Calculations on Sc2Zn3Ge [R-3m] with DFT-PBEsol yield an average DOS within approximately ±0.2 eV of the Fermi level of 0.710 states/eV per atom, an isotropic shear modulus μ (Hill approximation) of 56.26 GPa, a Hill Young's modulus E_H of 140.9 GPa, an elastic constant C11 of 175.8 GPa, an elastic constant C12 of 62.46 GPa and an elastic constant C13 of 61.22 GPa. Calculations on Co3CuNi4 [Cm] ((001) biaxial strain, ε = -3%) with DFT-r2SCAN yield an average DOS within approximately ±0.2 eV of the Fermi level of 0.868 states/eV per atom, a DOS spin polarization near E_F of -69.54 %, a largest atomic spin magnetic moment of 1.974 Bohr magnetons, a ΔE vs. the undeformed cell of 28.79 meV atom⁻¹ and an average in-plane stress (σ_xx + σ_yy)/2 (tensile > 0) of -15.02 GPa. Calculations on Zr2CuAs4 [P-4m2] (-0.75% biaxial strain in the (001) plane) with OFR2 yield an average DOS within approximately ±0.2 eV of the Fermi level of 0.229 states/eV per atom. With HISS, we obtain for SnGe4C [Imm2] (pressurized to 3 GPa) an average DOS within approximately ±0.2 eV of the Fermi level of 0.033 states/eV per atom. Calculations on HfTiCSi [Pmn2_1] with v2-sregTM yield an average DOS within approximately ±0.2 eV of the Fermi level of 0.348 states/eV per atom. With DFT-r2SCAN, we obtain for the (110) surface of Ta5Mo3 [P4/mmm] (9.1 Å film) an average DOS within approximately ±0.2 eV of the Fermi level of 0.771 states/eV per atom. With DFT-PBEsol, we obtain for NiRhF6 [R-3] ((0001) biaxial strain, ε = -2.4%) an average DOS within approximately ±0.2 eV of the Fermi level of 0.801 states/eV per atom, a DOS spin polarization near E_F of -50.14 %, a largest atomic spin magnetic moment of 1.737 Bohr magnetons, a ΔE vs. the undeformed cell of 2.542 meV atom⁻¹ and an average in-plane stress (σ_xx + σ_yy)/2 (tensile > 0) of -1.447 GPa. Calculations on Np2Rh2In [P4/mbm] with HISS yield an average DOS within approximately ±0.2 eV of the Fermi level of 0.407 states/eV per atom, a DOS spin polarization near E_F of 0.48 % and a largest atomic spin magnetic moment of 3.131 Bohr magnetons. Calculations on Ru2AlSi [Fm-3m] (uniaxially strained by +1% along [110]) with DFT-HSE06 yield an average DOS within approximately ±0.2 eV of the Fermi level of 0.216 states/eV per atom, an average Fermi velocity of 10.44 10⁵ m/s, a ΔE vs. the undeformed cell of 1.098 meV atom⁻¹ and a uniaxial stress (+ tensile, − compressive) of 3.068 GPa. With DFT-PBEsol, we obtain for Mo3P [Pm-3n] (remark: doubtful) an average DOS within approximately ±0.2 eV of the Fermi level of 0.545 states/eV per atom. With DFT-HSE06, we obtain for the (110) surface of Ta4NbW [P4/mmm] (6.9 Å film) an average DOS within approximately ±0.2 eV of the Fermi level of 0.781 states/eV per atom. Calculations on Sr2RuGa [R3m] with DFT-HSE06 yield an average DOS within approximately ±0.2 eV of the Fermi level of 0.601 states/eV per atom and an average Fermi velocity of 4.994 10⁵ m/s. With r2SCAN+rVV10, we obtain for ZrSi [Cmmm] an average DOS within approximately ±0.2 eV of the Fermi level of 0.408 states/eV per atom and an average Fermi velocity of 4.745 10⁵ m/s. Calculations on the (11-20) facet of Ni2In3 [P-3m1] (t_film = 8.7 Å) with r2SCAN+rVV10 yield an average DOS within approximately ±0.2 eV of the Fermi level of 0.456 states/eV per atom. Calculations on ScCuAlSn [Pmmm] with revTPSS yield an average DOS within approximately ±0.2 eV of the Fermi level of 0.318 states/eV per atom and an average Fermi velocity of 7.445 10⁵ m/s. Calculations on Sc4N3 [Pm-3m] with DFT-HSE06 yield an average DOS within approximately ±0.2 eV of the Fermi level of 0.429 states/eV per atom, an isotropic shear modulus μ (Hill approximation) of 135.7 GPa, a Hill Young's modulus E_H of 324.6 GPa, an elastic constant C11 of 345.2 GPa, an elastic constant C12 of 94.75 GPa and an elastic constant C44 of 143.1 GPa. Calculations on GaIn4AsBi4 [R3m] (lattice parameters set to GaIn4AsSb4 values) with DFT-PBEsol yield an average DOS within approximately ±0.2 eV of the Fermi level of 0.150 states/eV per atom. Calculations on Ca2RuCoSn4 [Amm2] with TASK yield an average DOS within approximately ±0.2 eV of the Fermi level of 0.448 states/eV per atom. With PBEsol+D3(BJ), we obtain for Au2P2Se3S [P1] an average DOS within approximately ±0.2 eV of the Fermi level of 0.153 states/eV per atom. Calculations on CaCoNi2Ga4 [R-3m] with MS-B86bl yield an average DOS within approximately ±0.2 eV of the Fermi level of 0.537 states/eV per atom. Calculations on FeCo2Ni [I-4m2] (-0.8% biaxial strain in the (001) plane) with DFT (LDA) yield an average DOS within approximately ±0.2 eV of the Fermi level of 1.020 states/eV per atom, an average Fermi velocity of 2.730 10⁵ m/s, a DOS spin polarization near E_F of -25.98 %, a largest atomic spin magnetic moment of 2.417 Bohr magnetons, an E_MAE (easy axis > 0) of 0.055 meV atom⁻¹ and a magnetocrystalline anisotropy energy density (positive for an easy axis) of 0.867 MJ/m³. With r2SCAN+SOC, we obtain for Pd7Pb [Fm-3m] (pressurized to 2 GPa) an average DOS within approximately ±0.2 eV of the Fermi level of 1.126 states/eV per atom. With DFT (LDA), we obtain for ordered NbW0.5Mo0.5 [Fm-3m] an average DOS within approximately ±0.2 eV of the Fermi level of 0.592 states/eV per atom and an average Fermi velocity of 8.109 10⁵ m/s. Calculations on Nb5Cr [Cmmm] with rVV10 yield an average DOS within approximately ±0.2 eV of the Fermi level of 1.278 states/eV per atom. With r2SCAN+D3(BJ)+SOC, we obtain for ordered Mg0.875Zn0.125 [Fm-3m] (remark: doubtful: the k-mesh, or the interpolation on it, may be too coarse) an average DOS within approximately ±0.2 eV of the Fermi level of 0.426 states/eV per atom. Calculations on Sr4PdAu3 [Pmm2] (+1.5% uniaxial strain along [001]) with DFT-PBEsol (remark: doubtful) yield an average DOS within approximately ±0.2 eV of the Fermi level of 0.481 states/eV per atom. Calculations on TiNbN2 [P4/mmm] (+1.6% biaxial strain in the (001) plane, other dimensions held) with mBEEF yield an average DOS within approximately ±0.2 eV of the Fermi level of 0.472 states/eV per atom, an average Fermi velocity of 7.801 10⁵ m/s and an average in-plane stress (σ_xx + σ_yy)/2 (tensile > 0) of 11.14 GPa. Calculations on FeGa2Se4 [P-42m] with DFT-PBEsol (remark: not the ground state) yield an average DOS within approximately ±0.2 eV of the Fermi level of 0.315 states/eV per atom, a DOS spin polarization near E_F of -98.51 % and a largest atomic spin magnetic moment of 3.159 Bohr magnetons. With r2SCAN+D3(BJ), we obtain for an isolated sheet of Ni2SnTe2 (two monolayers stacked with a 180° twist, tellurium above tellurium) an average DOS within approximately ±0.2 eV of the Fermi level of 0.605 states/eV per atom and a binding energy per unit area between the two layers of 0.318 J/m2. With DFT-r2SCAN, we obtain for the (111) facet of La6CSb2 [Fm-3m] (t_film = 11.5 Å) an average DOS within approximately ±0.2 eV of the Fermi level of 1.155 states/eV per atom. With r2SCAN+D3(BJ), we obtain for Zr2SSeTe2 [Pm] an average DOS within approximately ±0.2 eV of the Fermi level of 0.110 states/eV per atom. With AM05, we obtain for ZnSe [Fm-3m] (pressurized to 4 GPa) an average DOS within approximately ±0.2 eV of the Fermi level of 0.342 states/eV per atom and an average Fermi velocity of 4.982 10⁵ m/s.